Q: What does HSEsol give for Ag15CuCd8Ge8Se32 in P1?
A: The unit cell volume (64 atoms) is 1631 Å³.

Q: What does MACE-MPA-0 (machine-learned potential) give for orthorhombic IrNi5CuAg in No. 71?
A: The unit cell volume is 198.3 Å³ and the number of formula units Z is 2.

Q: What does r2SCAN give for orthorhombic Cr4Ni in No. 69?
A: The unit cell volume is 222.6 Å³ and the number of atoms in the cell is 20.

Q: What does r2SCAN give for rhombohedral Sc2AsSe in No. 166?
A: The unit cell volume (hexagonal axes) is 246.1 Å³ and the number of atoms in the cell is 12.